{"formula": "cubic Ca₄MgAg", "sg": "F4̄3m", "xc": "r2SCAN", "unit cell volume [Å³]": 3219, "number of formula units Z": 16}
{"formula": "orthorhombic MgZnO₂", "sg": "Pmc2₁", "xc": "r2SCAN+rVV10", "cell volume [Å³]": 93.72, "number of formula units Z": 2}
{"formula": "tetragonal PbGe₇", "sg": "I4̄2m", "xc": "GFN1-xTB (tight binding)", "unit cell volume (Z = 2) [Å³]": 417.3}
{"formula": "TlPF6", "sg": "P63/mmc", "xc": "r2SCAN+rVV10", "conventional cell volume [Å³]": 228.0, "number of formula units Z": 2, "volume per atom [Å³]": 14.25}
{"formula": "monoclinic ordered Hf₀.₅Zr₀.₅S₂", "sg": "P2/m", "xc": "PBE+D3(BJ)", "unit cell volume [Å³]": 129.9, "number of atoms in the cell": 6, "volume per atom [Å³]": 21.65}
{"formula": "orthorhombic Li₂RuSbO₆", "sg": "Pnn2", "xc": "r2SCAN", "conventional cell volume (20 atoms) [Å³]": 211.4}
{"formula": "rock-salt indium nitride", "sg": "Fm3̄m", "xc": "SevenNet-0 (machine-learned potential)", "volume of the conventional unit cell [Å³]": 104.6, "number of atoms in the cell": 8}
{"formula": "hexagonal BaBe₃O₄", "sg": "P6̄2c", "xc": "r2SCAN", "cell volume (16 atoms) [Å³]": 172.6}
{"formula": "rhombohedral silicon arsenide (SiAs)", "sg": "R3m", "xc": "r2SCAN+D4", "volume of the conventional unit cell (hexagonal axes, Z = 6) [Å³]": 274.9}
{"formula": "rhombohedral LaFe₆Pt₂InSb₂₄", "sg": "R3̄", "xc": "r2SCAN", "volume of the unit cell (hexagonal axes) [Å³]": 2343, "number of atoms in the cell": 102}
{"formula": "tetragonal Y₂ZrP₃", "sg": "I4/mmm", "xc": "PBEsol", "cell volume [Å³]": 245.0, "number of atoms in the cell": 12}
{"formula": "delta-AuSn", "xc": "optB86b-vdW", "volume of the conventional unit cell [Å³]": 93.00, "number of atoms in the cell": 4}